Calculated properties

compound	space group	system	functional	remark	result
Ga₅PdRu₄	P4/mmm	-	DFT (r2SCAN)	-	electric field gradient (EFG) Vzz at palladium nuclei -4.49 ×10²¹ V/m²; Pd-site field-gradient asymmetry parameter 0.00; Pd quadrupolar coupling magnitude 71.7 MHz; highest Pd NQR frequency 21.5 MHz
CuLiO	I4/mmm	-	DFT (r2SCAN)	-	electron Fröhlich coupling constant α 0.64; large-polaron binding energy Ep (electrons) 43.4 meV; Fröhlich polaron mass for electrons 0.684 m_e; hole Fröhlich coupling constant α 1.41; large hole polaron binding energy 96.6 meV
C6H4ClNO2	P1	-	r2SCAN+D3(BJ)	-	lowest Γ-point phonon frequency excluding acoustic modes (imaginary reported as negative) 69.45 1/cm
Ce2Ni7-type Co₇Th₂	-	-	DFT (r2SCAN)	-	net magnetization 0.91 μB/atom
C7H9NO	Pc	-	r2SCAN+rVV10	-	electric field gradient (EFG) Vzz at oxygen nuclei 14.5 ×10²¹ V/m²; O-site field-gradient asymmetry parameter 0.60; O quadrupolar coupling magnitude 9.01 MHz; highest O NQR frequency 2.54 MHz; electric field gradient (EFG) Vzz at nitrogen nuclei -7.88 ×10²¹ V/m²; N-site field-gradient asymmetry parameter 0.28
C24H30Cl4N4O2	P-1	-	r2SCAN+rVV10	-	2p-projected electron count per C site in the occupied bands 2.8; VBM-referenced center of mass of the occupied C 2p partial DOS -5.09 eV; 1s-projected electron count per H site in the occupied bands 0.6; VBM-referenced center of mass of the occupied H 1s partial DOS -6.22 eV; 2p-projected electron count per O site in the occupied bands 5.0; VBM-referenced center of mass of the occupied O 2p partial DOS -4.11 eV
ZnCdSi₂As₄	I-4	+2% equibiaxial strain in (100), other strain components zero	PET-MAD-S 1.6 (machine-learned potential)	-	lowest Γ-point phonon frequency excluding acoustic modes (imaginary reported as negative) 66.58 1/cm
TaFeSr₂O₆	Fm-3m	-	r2SCAN+U	-	energy above the ground-state hull 7 meV/atom; mass density 6.69 g/cm3; ΔHf (incl. SOC) -3.014 eV/atom
SiSb	C2/m	-	r2SCAN with spin–orbit coupling	-	spin splitting of the valence band 0.00 meV; valence-band spin-splitting strength αv 0.00 eV Å; spin-orbit-induced spin splitting in the conduction band 0.00 meV; spin-splitting coefficient α for conduction electrons 0.00 eV Å
Si/GeSn (6.25% Sn) heterojunction, pseudomorphic on Si₀.₈₃₅Ge₀.₁₆₅(110)	-	-	HSE06 with spin–orbit coupling	a layer has next to no gap	conduction band offset Ec(second layer) − Ec(first layer) 0.0740 eV; valence band offset Ev(first layer) − Ev(second layer) -1.13 eV; calculated Eg(first layer) 1.08 eV; calculated Eg(second layer) 0.0255 eV
AlAu₂Sc	P6₃/mmc	-	DFT (r2SCAN)	-	resistivity–mean free path product along the worst axis 18.8 ×10⁻¹⁶ Ω m²
Ni₂Fe₃	R-3m	-	DFT (r2SCAN)	-	mean Bader charge on iron atoms 0.15 e; mean Bader charge on nickel atoms -0.22 e
Nb6MoMn	I4/mmm	-	DFT (r2SCAN)	-	volume scaling exponent of the magnetic moment 2.90; bulk modulus 161 GPa
Sn₃PtPd₁₂	P4/mmm	-	DFT (r2SCAN)	-	resistivity–mean free path product along the worst axis 37.9 ×10⁻¹⁶ Ω m²
TaAgSrS₄	P2₁/m	-	r2SCAN+rVV10	-	mean Bader charge on silver atoms 0.46 e; mean Bader charge on strontium atoms 1.57 e; mean Bader charge on tantalum atoms 2.05 e; mean Bader charge on sulfur atoms -1.02 e
NiAg7	Fm-3m	Mg substituting for Ag (next to 12 Ag), 1 in 28	DFT (r2SCAN)	-	a-axis lattice constant 8.066 Å; mean distance between the dopant and its 12 nearest neighbours 2.847 Å; change in cell volume per atom 0.076 %